First-principles data

NbN (niobium nitride) (space group Fm-3m) by vdW-DF2 -> lattice constant a 4.520 Å; vs experiment: a = 4.41 Å (NaCl type (B1))
La3Ru2Sn7 (space group P2/m), point defect Ga_Sn (site 2 of 4), 1-in-14 replacement by DFT-HSE06 -> density of states within about 0.4 eV of the Fermi level 0.489 states/eV per atom
Sr2InRuO6 (space group C2/m) by DFT-r2SCAN -> mean Bader charge (Sr) 1.63 e, mean Bader charge (In) 1.99 e, mean Bader charge (Ru) 2.14 e, mean Bader charge (O) -1.23 e
LaV2B6 (space group Immm) by DFT-r2SCAN -> calculated band gap 0.00 eV
SiI3At (space group Pmn21) by r²SCAN+D3(BJ) -> mean electron mass 1.41 m_e
AgCuTiTe3 (space group C2/m), (010) slab, top layer AgCuTiTe3, then AgCuTiTe3, from the bulk band edges by r²SCAN+rVV10 -> surface ionization energy 5.10 eV
AuSb2 (gold diantimonide) (space group Pa-3) by DFT-r2SCAN -> bulk modulus 82 GPa
SrGa2Po4 (space group I422) by DFT-r2SCAN -> energy of formation -0.66 eV/atom
TaIrAl (space group I4mm), 193Ir Mössbauer spectroscopy by DFT-r2SCAN -> isomer shift against Ir metal (Ir) 0.43 mm/s
Ba5Ag (space group P4/mmm) by r²SCAN+SOC -> calculated band gap 0.00 eV
Ti2NbSi6 (space group C222) by DFT-r2SCAN -> bulk modulus 162 GPa
Hf2BiSb (space group P4mm) by DFT-r2SCAN -> volume 25.2 Å³/atom
Hg3ZnS4 (space group P-43m) by r²SCAN and r²SCAN+rVV10 -> electronic permittivity 8.70, ionic permittivity 10.5, refractive index 2.95, birefringence 0.000, reflectance below the gap 0.244, electronic polarisability 32.8 Å³ per formula unit
Sn4SI6 (space group C2/m) by r²SCAN+rVV10 -> electrons per atom (filled shells, Sn 5s) 1.9, band centre from the valence band top (filled shells, Sn 5s) -5.60 eV, electrons per atom (filled shells, Sn 5p) 1.7, electrons per atom (filled shells, S 3p) 4.6, band centre from the valence band top (filled shells, S 3p) -3.11 eV, electrons per atom (filled shells, I 5p) 5.2
Sr3Ag2Ga4 (space group C2/m) by DFT-r2SCAN -> field gradient Vzz (Ag) 15.9 ×10²¹ V/m², field gradient's asymmetry (Ag) 0.13
Sr2InGaO5 (space group Cmc21) by DFT-r2SCAN (remark: signs depend on the cell's orientation) -> piezoelectric strain coefficient (d15) 5.1 pC/N, piezoelectric strain coefficient (d24) -4.0 pC/N, piezoelectric strain coefficient (d31) 0.4 pC/N, piezoelectric strain coefficient (d32) -4.4 pC/N, piezoelectric strain coefficient (d33) 7.8 pC/N
Cs2CoTeO6 (space group C2/m) by r²SCAN+U -> field gradient Vzz (Cs) 6.09 ×10²¹ V/m², field gradient's asymmetry (Cs) 0.14, quadrupole coupling size (Cs) 0.505 MHz, highest NQR line (Cs) 0.108 MHz, field gradient Vzz (Co) -11.9 ×10²¹ V/m², field gradient's asymmetry (Co) 0.94
IrCo4Al5 (space group P4/mmm) by MACE-MPA-0 (machine-learned potential) -> lowest optical phonon at the zone centre (negative if imaginary) 80.31 cm⁻¹
Y5PtIn2 (space group Pbam) by DFT-r2SCAN -> volume 27.6 Å³/atom
VMo4Si3 (space group I4/mcm) by DFT-r2SCAN -> volume 13.9 Å³/atom
BeCN2 (space group I-4m2), point defect O_N by r²SCAN with HSE06 band edges -> transition level above valence band (+1/-1) 2.21 eV, transition level below conduction band (+1/-1) 2.79 eV, transition level above valence band (-1/-2) 4.46 eV, transition level below conduction band (-1/-2) 0.55 eV, transition level above valence band (-2/-3) 4.95 eV, transition level below conduction band (-2/-3) 0.05 eV
CsHIF7 (space group P-1) by DFT-r2SCAN -> electron Frohlich coupling 14.4, hole Frohlich coupling 35.8, mean longitudinal polar phonon 31 meV
ordered Ba0.5Ca0.5MgGe (space group P-3m1), for T = 300 K by DFT-r2SCAN -> frequency below which heat is carried in 100 nm grains (50%) 53 cm-1, frequency below which heat is carried in 100 nm grains (90%) 159 cm-1
LiErO2 (space group P21/c), for T = 300 K by DFT-r2SCAN -> lattice thermal conductivity (a) 5.5 W/(m K), lattice thermal conductivity (b) 5.8 W/(m K), lattice thermal conductivity (c) 5.1 W/(m K)